{"compound": "C₁₀H₆Br₂Cl₂CuF₂N₂", "space_group": "#14", "method": "r2SCAN+rVV10", "net magnetic moment [μB/atom]": 0.0}